Calculated properties

## GaHSe (Cm)
r²SCAN+rVV10 results
in-plane m<sub>e</sub>*: 0.38 m_e
electron DOS mass m<sub>de</sub>: 2.1 m_e
effective density of states at the conduction band edge at 300 K: 7.7e+19 cm⁻³
energy of the next conduction band above the lowest one: 0.02 eV
hole effective mass m<sub>p</sub>*: 2.0 m_e
effective mass of holes within the layers: 3.4 m_e

## HgF2·H2O (P21)
an optimally tuned hybrid (PBE-based, with a spin-orbit correction) results
calculated optimally tuned hybrid-functional separation between the lowest direct gap and the fundamental gap: 0.01 eV

## Ca<sub>3</sub>Ir<sub>7</sub>B<sub>2</sub> (R-3m, #166)
DFT-r2SCAN results
R at λ = 450 nm: 61 %
R at λ = 550 nm: 68 %
R at λ = 633 nm: 70 %
R at λ = 650 nm: 71 %

## Cs3CoBr5 (I4/mcm)
r²SCAN+U+rVV10 results
effective density of states in the valence band at 300 K: 4.7e+20 cm⁻³
VB1–VB2 splitting in the spin channel of the VBM: 0.00 eV
magnitude of the VBM offset between spin channels: 0.01 eV

## arsenopyrite (FeAsS)
DFT-r2SCAN results
electron DOS mass m<sub>de</sub>: 2.9 m_e
effective density of states at the conduction band edge at 300 K: 1.2e+20 cm⁻³
energy of the next conduction band above the lowest one: 0.39 eV
hole effective mass m<sub>p</sub>*: 2.6 m_e
valence band DOS mass: 9.0 m_e
effective density of states in the valence band at 300 K: 6.8e+20 cm⁻³

## FeC<sub>6</sub>O<sub>4</sub>Cl<sub>2</sub>·3H<sub>2</sub>O (C2/c, #15)
r²SCAN+U+rVV10 shifted to the HSE06 gap results
calculated absorption onset energy minus bandgap: 0.10 eV
threshold energy for direct absorption of 10 per micrometer: 1.28 eV
589 nm absorption coefficient due to k-conserving transitions: 5.5 per μm
ideal solar cell efficiency η (thickness L = 0.5 μm, direct absorption): 18.0 %

## CrRhGeO<sub>6</sub> (P4<sub>2</sub>nm, #102)
r²SCAN+U results
one-dimensional rms displacement of Cr atoms at 0 K: 0.034 Å
one-dimensional rms displacement of Rh atoms at 0 K: 0.027 Å
one-dimensional rms displacement of Ge atoms at 0 K: 0.033 Å
one-dimensional rms displacement of O atoms at 0 K: 0.050 Å

## ordered Ba<sub>0.875</sub>Sr<sub>0.125</sub> (Fm-3m, #225)
DFT-r2SCAN results
remark: metallic, and in good metals electrons carry most of the heat
Pugh's ratio B/G: 2.15
longitudinal wave velocity: 2.03 km s⁻¹
transverse wave speed c<sub>T</sub>: 1.09 km s⁻¹
average sound velocity: 1.22 km s⁻¹
characteristic Debye temperature Θ: 90 K
minimum lattice thermal conductivity κ<sub>min</sub>: 0.14 W m-1 K-1

## SnZn<sub>3</sub>Se<sub>4</sub> (R3m, #160)
DFT-PBEsol results
ΔH<sub>f</sub>: -0.51 eV per atom

## MgAl2SiN4 (I-42m)
DFT-r2SCAN results
isochoric specific heat capacity (298 K): 0.734 kJ/(kg K)

## K<sub>2</sub>Bi<sub>2</sub>Al<sub>2</sub>O<sub>7</sub> (P-3m1, #164)
r²SCAN shifted to the HSE06 gap results
refractive index perpendicular to the c axis at 589 nm: 1.86
refractive index n<sub>c</sub> at 589 nm: 1.82

## Ti<sub>4</sub>Mn<sub>3</sub>Pt (Pmmm, #47)
DFT-r2SCAN results
Ti spin moment magnitude (with SOC): 0.47 Bohr magnetons
net μ<sub>spin</sub> (SOC): 0.84 μB per formula unit

## LiYGe<sub>2</sub>Se<sub>4</sub> (Cm, #8)
DFT-r2SCAN results
elastic shear modulus: 26 GPa
E-modulus: 64 GPa

## Tb<sub>2</sub>O<sub>2</sub>(CO<sub>3</sub>) (Cmcm, #63)
r²SCAN shifted to the HSE06 gap results
long-wavelength refractive index: 1.84
high-frequency dielectric constant: 3.39
real refractive index (589 nm): 1.86
double refraction at long wavelengths: 0.094
optical anisotropy Δn (589 nm): 0.099
constringence: 54

## T2-MgAl2C2 (P-3m1), C vacancy
r²SCAN with HSE06 band edges results
emission bandwidth at 300 K for hole capture by a center of charge +1: 0.43 eV

## Sr<sub>2</sub>TbAlSe<sub>5</sub> (Cmc2<sub>1</sub>, #36), Va<sub>Tb</sub> defect, in the growth that favours it most
r²SCAN+rVV10 with HSE06 band edges results
remark: further charges may be stable
energy of defect formation with the Fermi level at the gap centre: 1.79 eV

## HgAs<sub>2</sub>Cl<sub>6</sub> (C2/c, #15)
r²SCAN+rVV10 results
nearest-neighbour As–Cl distance: 2.18 Å
shortest Hg–Hg distance: 2.78 Å

## Na<sub>4</sub>Li<sub>2</sub>Cu<sub>4</sub>SiTe<sub>7</sub> (C222<sub>1</sub>, #20)
HSEsol results
calculated band-gap energy: 1.30 eV

## MnVTe<sub>4</sub> (P2/m, #10)
r²SCAN+rVV10 results
Drude plasma frequency: 2.84 eV
Fermi velocity v<sub>F</sub> (rms): 4.62 ×10⁵ m/s
ρλ: 31.5 ×10⁻¹⁶ Ω m²
minimum plasma energy ħω_p: 2.37 eV
ω<sub>p</sub>,max: 3.08 eV
ρ × λ (best axis): 26.2 ×10⁻¹⁶ Ω m²

## Rb<sub>2</sub>CO<sub>3</sub> (P2<sub>1</sub>/c, #14)
r²SCAN shifted to the HSE06 gap results
long-wavelength refractive index: 1.55
high-frequency dielectric constant: 2.39
real refractive index (589 nm): 1.56
double refraction at long wavelengths: 0.092
optical anisotropy Δn (589 nm): 0.097
constringence: 66

## UCuSn (P6<sub>3</sub>/mmc, #194)
DFT-r2SCAN results
maximum local spin magnetic moment μ<sub>spin</sub> within a sphere: 2.70 Bohr magnetons
total energy of the lowest non-AM ordering minus that of the lowest AM ordering: -64 meV per magnetic atom

## BaAu2Zn3 (C2/m)
DFT-r2SCAN results
stiffness coefficient c<sub>11</sub>: 89.0 GPa
stiffness coefficient c<sub>12</sub>: 49.3 GPa
stiffness coefficient c<sub>13</sub>: 56.6 GPa
stiffness coefficient c<sub>22</sub>: 103 GPa
stiffness coefficient c<sub>23</sub>: 35.9 GPa
stiffness coefficient c<sub>33</sub>: 76.7 GPa

## LaGa<sub>4</sub> (I4/mmm, #139)
DFT-PBEsol results
remark: without LO-TO splitting
highest-frequency Γ mode without LO–TO splitting: 237 cm-1

## C6H10S2 (P21/c)
HSE06+D3 results
cell volume per atom: 10.8 Å^3/atom

## ordered LaPd<sub>2</sub>In<sub>0.5</sub>Ga<sub>1.5</sub> (P-4m2, #115)
DFT-r2SCAN results
per-atom electron population of the occupied In(5s) states: 1.1
barycentre of the filled part of the In 5s band referenced to the Fermi energy: -5.78 eV
per-atom electron population of the occupied In(5p) states: 2.0
barycentre of the filled part of the In 5p band referenced to the Fermi energy: -2.79 eV
per-atom electron population of the occupied Ga(4s) states: 1.2
barycentre of the filled part of the Ga 4s band referenced to the Fermi energy: -6.56 eV

## GdTl<sub>3</sub> (Pm-3m, #221)
DFT-r2SCAN results
B<sub>0</sub>: 53 GPa

## KSnPS<sub>4</sub> (P2<sub>1</sub>/c, #14), S<sub>Sn</sub> defect, in the growth that favours it most
r²SCAN with HSE06 band edges results
remark: further charges may be stable
formation energy (charge 0, Fermi level at VBM): 1.04 eV
formation energy (charge -2, Fermi level at VBM): 3.13 eV

## Sn<sub>3</sub>Sb<sub>6</sub>Te<sub>7</sub>Se<sub>5</sub> (P1, #1)
r²SCAN+rVV10 results
CBM effective mass: 0.18 m_e

## Eu2ZnP2 (Cmc21)
DFT-r2SCAN results
mean Eu Bader volume: 20.9 Å^3
mean Zn Bader volume: 15.1 Å^3
mean P Bader volume: 30.3 Å^3

## HfGeBr6 (C2/m)
r²SCAN+rVV10 results
Ge NQCC (absolute value): 26.0 MHz
position of the highest-frequency peak in the germanium NQR spectrum: 4.34 MHz

## K2Pd(OH)6 (R-3)
DFT-r2SCAN results
rate of change of the band gap with pressure: -11.0 meV/GPa
calculated band-gap deformation potential dE_g/d ln V: 0.42 eV
calculated direct-gap volume deformation potential a<sub>V</sub>: 0.42 eV
bulk modulus −V(∂P/∂V): 38.4 GPa

## R-3c AlF<sub>3</sub> (10-14) covered by Pm-3m SrTiO<sub>3</sub> (110)
r²SCAN+rVV10 results
work of interfacial separation: 1.89 J m-2
shortest interfacial contact distance: 1.80 Å
interface dipole (ID): -3.66 eV